Computed values

Compound & Space group & Functional & Result \\
\hline
CaInCl$_{3}$ & Cmcm & MACE-MPA-0 (machine-learned potential) & unit cell volume 598.9 Å³; number of formula units Z 4 \\
Ti$_{3}$NbCo$_{8}$Al$_{4}$ & Pm$\bar{3}$m & PBEsol & unit cell volume (Z = 1) 195.0 Å³ \\
NaAg$_{3}$HfS$_{4}$ & P$\bar{4}$3m & PBEsol & unit cell volume (9 atoms) 217.8 Å³; volume per atom 24.20 Å³ \\
TiRuO$_{4}$ & P2$_{1}$/c & MACE-MPA-0 (machine-learned potential) & unit cell volume 119.9 Å³; number of atoms in the cell 12; volume per atom 9.992 Å³ \\
tin monosulfide (SnS) & P6$_{3}$mc & LDA & unit cell volume 98.18 Å³; number of atoms in the cell 4 \\
Mn$_{2}$AlSi & I4/mmm & r2SCAN & unit cell volume (Z = 2) 103.1 Å³ \\
NbWO4 & Cmmm & PBE & unit cell volume 139.8 Å³; number of formula units Z 2 \\
YScPd$_{2}$ & Fm$\bar{3}$m & vdW-DF3-opt2 & unit cell volume 310.6 Å³; number of formula units Z 4 \\